formula & space group & case & theory & remark & result \\
\hline
Pr9Ga4 & I4/m & - & r²SCAN & 4f moments left out & magnetic moment 0.00 μB/atom \\
Ag3In(PO4)2 & C2/m & hole transport & r2SCAN + spin-orbit coupling & - & Seebeck coefficient at 900 K (doping 1e+18 per cm³) 790 μV/K; Seebeck coefficient at 900 K (doping 1e+19 per cm³) 593 μV/K; Seebeck coefficient at 900 K (doping 1e+20 per cm³) 394 μV/K; Seebeck coefficient at 900 K (doping 1e+21 per cm³) 192 μV/K \\
KAs4O6Br & P6/mmm & free carriers (electrons) & HSE06 + spin-orbit coupling & - & Seebeck coefficient at 900 K (doping 1e+18 per cm³) -754 μV/K; Seebeck coefficient at 900 K (doping 1e+19 per cm³) -556 μV/K; Seebeck coefficient at 900 K (doping 1e+20 per cm³) -359 μV/K; Seebeck coefficient at 900 K (doping 1e+21 per cm³) -172 μV/K \\
hcp Os (0001) on a hexagonal Ru (0001) substrate & - & - & r2SCAN+rVV10 & - & work of separation 6.74 J/m²; shortest distance across 2.65 Å; contact potential 0.382 eV \\
Ga2AsBi & R3m & - & r²SCAN & - & density 6.449 g/cm³; mean distance to the nearest neighbour 2.534 Å; lattice constant a 4.249 Å; lattice constant c 20.92 Å; mean distance from the Bi site to its 4 nearest neighbours 2.685 Å \\
Mg3Ru2Ga3 & P-62m & Ga_Mg^{×}, 24-atom cell, from the pure elements & r²SCAN & - & formation energy -0.01 eV \\
BaMn2TiSi2O10 & P21/m & - & r2SCAN+U & - & effective density of valence states at 300 K 4e+20 per cm³; distance to the next valence band of its spin 0.01 eV; distance to the valence top of the other spin 0.69 eV \\
2D heterostructure WSTe/Mo0.75W0.25Te2 & - & - & r2SCAN+rVV10 with HSE06 band edges & - & electron barrier from the lower sheet into the upper 0.661 eV \\